Calculated properties

r2SCAN+rVV10 predicts that a Ge_Mn center in quadruple perovskite Al4Mn3YO12 (1 in 6) (remark: not the ground state) has a calculated largest eigenvalue gap in the neighborhood of the Fermi level of 1.453 eV and a calculated HOMO-LUMO energy gap ΔE_HL of 0.111 eV. HSE06 predicts that a neutral Te-on-Se antisite (site 6 of 6) in WMo3Se6Te2 (space group Cm) (24-atom cell) has a calculated largest eigenvalue gap in the neighborhood of the Fermi level of 1.260 eV and a calculated HOMO-LUMO energy gap ΔE_HL of 1.260 eV.